Crystal; Symmetry; Case; Functional; Remark; Result
Ca2Zn2As3; C2/m; -; r²SCAN; -; "vibrational free energy (50 K) 27 meV/atom; vibrational free energy (100 K) 23 meV/atom; vibrational free energy (200 K) 3 meV/atom; vibrational free energy (298 K) -29 meV/atom; vibrational free energy (600 K) -169 meV/atom; vibrational free energy (1000 K) -415 meV/atom"
I-42m Ag2ZnSnS4(001) on R-3m NaInS2(10-14); -; -; r²SCAN+rVV10 with HSE06 band edges; -; "valence offset (film less substrate) 0.895 eV; conduction offset (film less substrate) -0.584 eV"
HfNi4Au; F-43m; -; r²SCAN; -; volume 12.8 Å³ per atom
Pd3PtIn4; Pm; -; HSE; -; density of states within about 0.2 eV of the Fermi level 0.287 states/eV per atom
TaCo2Al5; I4/mmm; at 6 GPa; GGA-PBEsol; -; "density of states within about 0.2 eV of the Fermi level 0.186 states/eV per atom; shear modulus (Hill average) 121.6 GPa; Young's modulus (Hill average) 298.1 GPa; elastic constant C11 334.0 GPa; elastic constant C12 102.1 GPa; elastic constant C13 118.3 GPa"
ZrTi2Sn; Cmcm; -; r²SCAN; -; "mean Bader charge (Zr) 1.23 e; mean Bader charge (Sn) -1.92 e"
Sc4TaN5; I4/m; -; r²SCAN; -; "least plasma energy over polarisations 4.73 eV; ratio of the second-greatest to the greatest of the three principal plasma energies 0.79; share of sunlight that a flat surface absorbs 42 %; transmittance of daylight through a film 200 nm thick 8 %; plasmonic quality −ε1/ε2 at 555 nm 0.00; reflectance at 555 nm 7 %"
Y6Co2Au; Immm; -; r²SCAN; -; "plasma frequency 1.64 eV; rms Fermi velocity 1.90 ×10⁵ m/s; resistivity times mean free path 37.1 ×10⁻¹⁶ Ω m²; lowest plasma frequency 1.48 eV; highest plasma frequency 1.87 eV; resistivity times mean free path along best axis 28.6 ×10⁻¹⁶ Ω m²"
Mn2PaNbO8; P1; -; r²SCAN+U; -; "nearest neighbours (Mn–O) 1.83 Å; nearest neighbours (Nb–O) 1.93 Å; nearest neighbours (Pa–O) 2.21 Å"
Sc2PdGa8; P4/mmm; -; r²SCAN; -; "unscreened plasma energy of free electrons 5.53 eV; least unscreened plasma energy over polarisations 3.91 eV; lowest plasmon 14.53 eV; plasmonic quality −ε1/ε2 at 633 nm 0.10; sunlight absorbed by an opaque piece 33 %; daylight through a 10 nm film 14 %"
MgMnIn4S8; R3m; at 600 K; r²SCAN; -; "median free path (heat carriers) 63 nm; median speed (heat carriers) 2.8 km/s; median lifetime (heat carriers) 20 ps"
Sc2CrF8; C2/m; (110) facet, 15.3 Å film; HSE; -; surface energy 0.60 J/m²
Sr3NiTa2O9; P-3m1; -; r²SCAN+U shifted to the HSE06 gap; -; "onset of direct absorption at 1 per μm 5.13 eV; calculated onset above band gap 0.41 eV; onset of direct absorption at 10 per μm 5.66 eV; direct absorption at 589 nm 0.00 per μm; efficiency of an ideal solar cell 0.5 μm thick by direct absorption 0.0 %"
BaHgF4; P4/mmm; -; HSE12s; -; "onset of strong absorption (10 per μm) 5.813 eV; reflectance at 589 nm 5.238 %; refractive index at 589 nm 1.594; extinction coefficient at 589 nm 0.000; refractive index at 193 nm 1.885; extinction coefficient at 193 nm 0.331"
olivine-type Mg2GeS4; -; Mg vacancy defect, site 4c at 0.23 0.25 0.5; r²SCAN with HSE06 band edges; further charges may be stable; "zero phonon line (electron capture at charge -1) 2.15 eV; relaxation energy (electron capture at charge -1) 0.50 eV; mean phonon energy (electron capture at charge -1) 34 meV; lower bound on the Huang Rhys factor (electron capture at charge -1) 14.5; classical barrier to nonradiative capture (electron capture at charge -1) 1.38 eV; emission peak if radiative (electron capture at charge -1) 1.65 eV"
MgTe (10-10)/MoSe2 (0001); -; -; r²SCAN+rVV10; -; "work of separation 0.208 J/m²; shortest distance across 3.38 Å; interface dipole 0.377 eV"